Computed values

Ag2SiSe3 (Cmc21, orthorhombic) by DFT-r2SCAN => cell volume (Z = 4) 593.8 Å³, volume per atom 24.74 Å³
hydrogen (P63/mmc, hexagonal) by r2SCAN+D3(BJ) (remark: doubtful: two programs disagree under rVV10) => unit cell volume (4 atoms) 54.31 Å³
MoCrC2S2 (P2/m, monoclinic) by DFT-PBEsol => unit cell volume (Z = 1) 77.50 Å³
CsCuTiSe3 (P21/m) by DFT-PBEsol => cell volume V 298.9 Å³, number of formula units Z 2
In4NP2As (Cm, monoclinic) by DFT (LDA) => conventional cell volume 364.3 Å³, number of formula units Z 2
Ti3GeN2 (R3m, rhombohedral) by DFT-r2SCAN => unit-cell volume (hexagonal axes) 209.0 Å³, number of formula units Z 3
TaMo2S4 (C2/m, monoclinic) by DFT-PBEsol => cell volume V 224.6 Å³, number of formula units Z 2
BaNdEuNbO6 (P-1, triclinic) by DFT-r2SCAN => unit cell volume 305.0 Å³, number of formula units Z 2, volume per atom 15.25 Å³
Ca2Zn2In (Immm, orthorhombic) by DFT-r2SCAN => unit cell volume (10 atoms) 241.5 Å³
MnP-type platinum monosilicide by DFT (LDA) => cell volume V (8 atoms) 118.1 Å³, volume per atom 14.76 Å³
LaCoPbN (P4/nmm, tetragonal) by N12 => unit cell volume 147.4 Å³, number of atoms in the cell 8, volume per atom 18.42 Å³
I4BrCl (P1, triclinic) by PET-OMAD-S+D3(BJ) (machine-learned potential) => unit cell volume 419.9 Å³, number of formula units Z 2, volume per atom 34.99 Å³
SrRh3Si7 (R-3c, rhombohedral) by DFT-r2SCAN => cell volume (hexagonal axes, Z = 6) 1023 Å³, volume per atom 15.50 Å³
Co3CuN (Pm-3m) by optB86b-vdW => cell volume 50.98 Å³, number of atoms in the cell 5, volume per atom 10.20 Å³
La4YIn (P21/m, monoclinic) by DFT-r2SCAN => volume of the unit cell 401.3 Å³, number of atoms in the cell 12, volume per atom 33.44 Å³
RuIr4Pd2Hg3Ga6 (Pmmm, orthorhombic) by DFT-r2SCAN => unit cell volume 249.8 Å³, number of atoms in the cell 16
LiInSi (F-43m) by PET-OMAD-S (machine-learned potential) => cell volume (Z = 4) 239.0 Å³
La3ZnN (Pm-3m) by r2SCAN+rVV10 => unit cell volume 129.3 Å³, number of formula units Z 1
Sc5Sb4Se (Immm, orthorhombic) by DFT-r2SCAN => unit-cell volume (Z = 2) 489.1 Å³
Ca3Fe2Si3O12 (Ia-3d, cubic) by vdW-DF3-opt2 => unit cell volume (Z = 8) 1763 Å³
Mg3ZnSe4 (R-3m, rhombohedral) by PET-OMAD-S (machine-learned potential) => volume of the unit cell (hexagonal axes) 474.1 Å³, number of atoms in the cell 24, volume per atom 19.75 Å³
NH4NaLi2Lu3Be2F17 (R3, rhombohedral) by DFT-r2SCAN => cell volume (hexagonal axes) 939.6 Å³, number of formula units Z 3
NiCO3 (R-3c) by r2SCANh => volume of the conventional unit cell (hexagonal axes) 267.0 Å³, number of formula units Z 6, volume per atom 8.900 Å³
MgHfBr6 (P-31c, trigonal) by r2SCAN+rVV10 => volume of the conventional unit cell 474.2 Å³, number of formula units Z 2